DFT results

When Ho5Ga3 [P63/mcm] is calculated with r2SCAN, the bare plasma frequency ω_pl is 1.73 eV, the root mean square (RMS) electron velocity on the Fermi surface is 1.75 ×10⁵ m/s, the electrical resistivity times electron MFP is 32.9 ×10⁻¹⁶ Ω m², the lowest free-carrier plasma energy is 1.43 eV, the largest principal plasma frequency is 2.20 eV and the ρλ product along the best axis is 20.8 ×10⁻¹⁶ Ω m². We ran r2SCAN on Zr2NiC [Cmcm] and found that its mean atomic volume is 14.9 Å³ per atom.